When Ba2Pd3In5 (Ibam) is calculated with r²SCAN, the energy above the convex hull is 32 meV atom⁻¹, the cohesive energy is 3.47 eV per atom, the N(E_F) is 0.56 per eV per atom, the bare linear specific-heat coefficient γ_b is 13.2 mJ/(mol K²) and the crystal density is 7.45 g/cc. When LaNi2SnSb (#129) is calculated with r²SCAN, the energy above the convex hull is 8 meV atom⁻¹, the cohesive energy is 4.52 eV per atom, the N(E_F) is 0.46 per eV per atom, the bare linear specific-heat coefficient γ_b is 5.50 mJ/(mol K²), the crystal density is 8.21 g/cc and the spin-orbit-corrected formation energy per atom is -0.712 eV per atom. When La2Cu2Ag3 (#12) is calculated with r²SCAN, the energy above the convex hull is 69 meV atom⁻¹, the cohesive energy is 3.64 eV per atom, the N(E_F) is 0.58 per eV per atom, the bare linear specific-heat coefficient γ_b is 9.66 mJ/(mol K²) and the crystal density is 8.11 g/cc. We ran r²SCAN on SrIrPtGe2 (#129) and found that its energy above the convex hull is 0.0 meV atom⁻¹, its cohesive energy is 5.26 eV per atom, its N(E_F) is 0.37 per eV per atom, its bare linear specific-heat coefficient γ_b is 4.40 mJ/(mol K²), its crystal density is 10.76 g/cc and its spin-orbit-corrected formation energy per atom is -0.770 eV per atom. When Mn2Co6C (#225) is calculated with r²SCAN, the energy above the convex hull is 180 meV atom⁻¹, the cohesive energy is 4.64 eV per atom, the N(E_F) is 1.16 per eV per atom, the bare linear specific-heat coefficient γ_b is 24.57 mJ/(mol K²) and the crystal density is 8.24 g/cc. When trimanganese carbide (Mn3C) (#62) is calculated with r²SCAN, the energy above the convex hull is 98 meV atom⁻¹, the cohesive energy is 4.30 eV per atom, the N(E_F) is 0.54 per eV per atom, the bare linear specific-heat coefficient γ_b is 5.08 mJ/(mol K²) and the crystal density is 6.84 g/cc. Experimentally, it has a density of 7.53 g/cm³ (X-ray). We ran r²SCAN on CeU3Pu2N6 (#12) and found that its energy above the convex hull is 11 meV atom⁻¹, its cohesive energy is 6.21 eV per atom, its N(E_F) is 0.61 per eV per atom, its bare linear specific-heat coefficient γ_b is 17.3 mJ/(mol K²), its crystal density is 13 g/cc and its spin-orbit-corrected formation energy per atom is -1.612 eV per atom. We ran r2SCAN+rVV10 on Ba2Rh3Bi4 (#69) and found that its energy above the convex hull is 83 meV atom⁻¹, its cohesive energy is 4.09 eV per atom, its N(E_F) is 0.49 per eV per atom, its bare linear specific-heat coefficient γ_b is 10.35 mJ/(mol K²), its crystal density is 9.72 g/cc and its spin-orbit-corrected formation energy per atom is -0.504 eV per atom. We ran r²SCAN on TiV3In2C2 (#156) and found that its energy above the convex hull is 5 meV atom⁻¹, its cohesive energy is 5.36 eV per atom, its N(E_F) is 0.52 per eV per atom, its bare linear specific-heat coefficient γ_b is 9.68 mJ/(mol K²) and its crystal density is 6.89 g/cc. We ran r²SCAN on La4Al (#87) and found that its energy above the convex hull is 51 meV atom⁻¹, its cohesive energy is 4.02 eV per atom, its N(E_F) is 1.09 per eV per atom, its bare linear specific-heat coefficient γ_b is 12.90 mJ/(mol K²) and its crystal density is 6.09 g/cc. We ran r²SCAN on Zr6RuBi2 (#189) and found that its energy above the convex hull is 0.0 meV atom⁻¹, its cohesive energy is 5.45 eV per atom, its N(E_F) is 0.90 per eV per atom, its bare linear specific-heat coefficient γ_b is 19.17 mJ/(mol K²), its crystal density is 8.71 g/cc and its spin-orbit-corrected formation energy per atom is -0.426 eV per atom. We ran r²SCAN on MoRhSi (#62) and found that its energy above the convex hull is 43 meV atom⁻¹, its cohesive energy is 5.83 eV per atom, its N(E_F) is 0.25 per eV per atom, its bare linear specific-heat coefficient γ_b is 1.77 mJ/(mol K²) and its crystal density is 9.01 g/cc.